| compound | symmetry | method | result |
|---|---|---|---|
| monoclinic Hg₃Ga₂S₆ | C2, No. 5 | DFT (r2SCAN) | volume of the unit cell 524.5 Å³; number of formula units Z 2; volume per atom 23.84 Å³ |
| tetragonal Sc₅SiSe₄ | I4/m, No. 87 | PET-OMAD-S (machine-learned potential) | volume of the unit cell (Z = 2) 394.2 Å³ |
| ScMnNi4 | F-43m | SevenNet-0 (machine-learned potential) | volume of the unit cell (Z = 4) 311.3 Å³; volume per atom 12.97 Å³ |
| AgMg4Zn | Cmmm | DFT-LDA | volume of the unit cell 226.4 Å³; number of formula units Z 2 |
| Ba3NiRu2Ir3Sb4As2 | C2 | PET-OMat-S (machine-learned potential) | volume of the unit cell (30 atoms) 723.6 Å³ |
| NaCl-type CsF | - | DFT (PBE) | volume of the unit cell (8 atoms) 228.8 Å³ |
| Bi4As2S3 | P-3m1 | rVV10 | volume of the unit cell (9 atoms) 247.6 Å³ |
| Sr2TiSnO6 | P4/mmm | DFT (r2SCAN) | volume of the unit cell 127.4 Å³; number of atoms in the cell 10 |
| Gd2Ni12P7 | P-6 | PBE+U | volume of the unit cell (21 atoms) 262.7 Å³; volume per atom 12.51 Å³ |
| rhombohedral Li₂MgZnN₂ | R3m, No. 160 | DFT (r2SCAN) | volume of the unit cell (hexagonal axes) 177.7 Å³; number of formula units Z 3 |
| orthorhombic Sc₆Ru₃Pd₂ | Immm, No. 71 | r2SCAN+SOC | volume of the unit cell (Z = 2) 396.4 Å³ |
| monoclinic Al₂Te₃ | Cc, No. 9 | DFT-LDA | volume of the unit cell (20 atoms) 611.6 Å³; volume per atom 30.58 Å³ |
| orthorhombic VWO₅ | P2₁2₁2₁, No. 19 | r2SCAN+U | volume of the unit cell (28 atoms) 447.7 Å³; volume per atom 15.99 Å³ |
| ZrRu4Ga3 | R-3m | DFT (r2SCAN) | volume of the unit cell (hexagonal axes, 24 atoms) 346.3 Å³; volume per atom 14.43 Å³ |
| tetragonal Tl₂GeCl₅Br | I4mm, No. 107 | PET-OMAD-S (machine-learned potential) | volume of the unit cell 467.1 Å³; number of atoms in the cell 18 |
| tetragonal BeSe | P4/nmm, No. 129 | r2SCAN+rVV10 | volume of the unit cell 74.64 Å³; number of atoms in the cell 4 |
| triclinic MgAg₅Au₄ | P1̄, No. 2 | DFT (r2SCAN) | volume of the unit cell 173.5 Å³; number of atoms in the cell 10 |
| NbAg4 | I4/m | PET-OMat-S (machine-learned potential) | volume of the unit cell 178.0 Å³; number of formula units Z 2; volume per atom 17.80 Å³ |
| orthorhombic ZrNiGe | Pnma, No. 62 | DFT (r2SCAN) | volume of the unit cell 186.5 Å³; number of atoms in the cell 12 |
| monoclinic Ag₂Pt₂AlGa | Pm, No. 6 | DFT (PBEsol) | volume of the unit cell 183.5 Å³; number of atoms in the cell 12 |
| orthorhombic ordered MgSe₀.₂₅Te₀.₇₅ | Pmm2, No. 25 | DFT-LDA | volume of the unit cell (8 atoms) 249.3 Å³ |
| tetragonal AgSbS₂ | P4mm, No. 99 | DFT (PBEsol) | volume of the unit cell 84.24 Å³; number of atoms in the cell 4 |
| Mg4Hf4Cu3AgZn4 | P-43m | DFT (r2SCAN) | volume of the unit cell (16 atoms) 266.4 Å³; volume per atom 16.65 Å³ |
| monoclinic InAsO₄ | P2₁/c, No. 14 | DFT (PBEsol) | volume of the unit cell 130.8 Å³; number of formula units Z 2 |
| monoclinic Al₆P₂As₃Sb | Cm, No. 8 | DFT (r2SCAN) | volume of the unit cell 553.0 Å³; number of atoms in the cell 24; volume per atom 23.04 Å³ |
| triclinic Ni₇PdCu₂Ag₂ | P1, No. 1 | DFT (PBEsol) | volume of the unit cell 143.5 Å³; number of atoms in the cell 12 |
| demicheleite-(Br) (BiSBr) | Pnma | PBE+D3(BJ) | volume of the unit cell 321.6 Å³; number of atoms in the cell 12 |
| monoclinic ordered Mg₃Sb₁.₅As₀.₅ | Cm, No. 8 | DFT (PBEsol) | volume of the unit cell (20 atoms) 493.0 Å³; volume per atom 24.65 Å³ |
| monoclinic La₂Lu₂S₄TeSe | C2, No. 5 | SG4 | volume of the unit cell 593.2 Å³; number of atoms in the cell 20 |
| BaIrSn | P4/nmm | PET-MAD-S 1.6 (machine-learned potential) | volume of the unit cell (Z = 2) 171.7 Å³; volume per atom 28.62 Å³ |
| rhombohedral BiFeO3 | R3c | rev-vdW-DF2 | volume of the unit cell (hexagonal axes) 371.7 Å³; number of formula units Z 6 |
| NbRhGe | Pnma | DFT (r2SCAN) | volume of the unit cell 184.7 Å³; number of atoms in the cell 12 |